Within Boltzmann equation in r2SCAN+U, CaMg6MnO8 (P4/mmm) is found to have an average frequency-normalised phonon broadening at 300 K from r2SCAN+U Boltzmann transport calculations of 2.15 %.
copper monoxide (P4_2/mmc) (temperature: 300) was studied in Boltzmann equation in r2SCAN+U, where its average frequency-normalised phonon broadening at 300 K from r2SCAN+U Boltzmann transport calculations equals 0.79 % and its κ_C/(κ_P + κ_C) at T = 300 K (r2SCAN+U phonon BTE) equals 0.62 %.